First-principles data

When Ca2CdP2 (space group Cmc21) is calculated with r²SCAN, the hydrostatic pressure coefficient of the energy gap is -29.1 meV/GPa, the computed V(dE_g/dV) is 1.49 eV and the bulk modulus (K) is 51.3 GPa.

When Ag5ScF8 (space group C2) is calculated with r²SCAN, the hydrostatic pressure coefficient of the energy gap is -16.6 meV/GPa, the computed V(dE_g/dV) is 0.94 eV, the computed derivative of the smallest direct gap with respect to ln V is 1.98 eV and the bulk modulus (K) is 56.4 GPa.